First-principles data

hexagonal titanium (0001) on orthorhombic magnesium dititanate (001) | r2SCAN+rVV10 with HSE06 band edges (remark: this method failed a lab check: a barrier's change between two metals on one substrate) | electron barrier: 0.44 eV | hole barrier: 4.01 eV
tetragonal molybdenum dioxide (100)/tetragonal copper cadmium tin sulfide (103) | r2SCAN+rVV10 (remark: this method failed a lab check: work of separation) | work of separation: 0.730 J/m²
Zn₂Sr₂O₂SeS [P3m1], Li_Sr, 1b site (1/3, 2/3, 0.49), under the growth conditions most favorable for the defect | r2SCAN with HSE06 band edges (remark: further charges may be stable) | formation energy with Fermi level at valence band top (charge 0): 2.29 eV | formation energy with Fermi level at valence band top (charge -1): 2.57 eV
ZnHg₂PbF₈ [P2/m] | r2SCAN+SOC | valence spin splitting: 0.00 meV | valence spin splitting coefficient α: 0.00 eV Å | conduction spin splitting: 0.00 meV | conduction spin splitting coefficient α: 0.00 eV Å
InSrCsBr₆ [P312] | r2SCAN+rVV10 | band centre from the valence band top (filled shells, Br 4p): -0.82 eV
Zr3Be2B4 [C2/m] | DFT (r2SCAN) | ratio of the second-greatest to the greatest of the three principal plasma energies: 0.98 | share of sunlight that a flat surface absorbs: 48 % | transmittance of daylight through a film 200 nm thick: 0.00 % | plasmonic quality −ε1/ε2 at 555 nm: 0.00 | reflectance at 555 nm: 39 % | contrast of the reflectance between polarisations at 555 nm: 5 points
AuPt₂Mg [P4/mmm] | DFT (r2SCAN) | reflectance (450 nm): 62 % | reflectance (550 nm): 57 % | reflectance (633 nm): 61 % | reflectance (650 nm): 61 %
Zn3Al2S6 [R3] | r2SCAN shifted to the HSE06 gap | refractive index at long wavelengths: 2.21 | electronic permittivity: 4.89 | refractive index at 589 nm: 2.29 | birefringence at long wavelengths: 0.022 | birefringence at 589 nm: 0.024 | Abbe number: 22
scandium(II) oxide (ScO) [Pmmn], Fᵢ | DFT (r2SCAN) | binding energy of one added F atom: 5.32 eV | volume that one added F atom takes up: 11.0 Å³ | change of the cell's net moment with one F atom added: 1.01 μB
La2FeRuAs2O2 [P-4m2], 99Ru Mössbauer spectrum | DFT (r2SCAN) | isomer shift against Ru metal (Ru): -0.46 mm/s | field gradient's asymmetry (Ru): 0.00
Ta2WRh [P4/mmm] | DFT (r2SCAN) | unscreened plasma energy of free electrons: 5.02 eV | least unscreened plasma energy over polarisations: 4.87 eV | lowest plasmon: 22.69 eV | sunlight absorbed by an opaque piece: 38 % | daylight through a 10 nm film: 13 % | width of hyperbolic range: 0.00 eV
CeAg₃Cs₂F₁₂ [C2] | DFT (r2SCAN) | largest spin moment within a sphere: 0.49 μB
Al₄Co₂Mn [R3̄m], Fe_Mn, substitution level 1/6 | DFT (r2SCAN) | density of states within about 0.4 eV of the Fermi level: 0.412 states/eV per atom | spin polarisation near the Fermi level: 5.02 % | net spin moment of the cell: 0.131 μB | largest spin moment on one atom: 3.250 μB
Gd2ZrO5 [Cmcm] | r2SCAN shifted to the HSE06 gap | refractive index at 589 nm (along a): 1.92 | refractive index at 589 nm (along b): 1.96 | refractive index at 589 nm (along c): 1.94
Zn4TeSe3 [R3m], F on Te's site, in the growth that favours it most | r2SCAN+rVV10 with HSE06 band edges | formation energy with Fermi level at valence band top (charge +1): 0.20 eV | formation energy with Fermi level at valence band top (charge 0): 1.67 eV | formation energy with Fermi level at valence band top (charge -1): 2.13 eV | formation energy with Fermi level at valence band top (charge -2): 4.54 eV
Ni(NO₃)₂·2H₂O [P2₁/c] | r2SCAN+U+rVV10 | rms displacement along one axis at 298 K (Ni): 0.094 Å | rms displacement along one axis at 298 K (N): 0.103 Å | rms displacement along one axis at 298 K (H): 0.206 Å | rms displacement along one axis at 298 K (O): 0.123 Å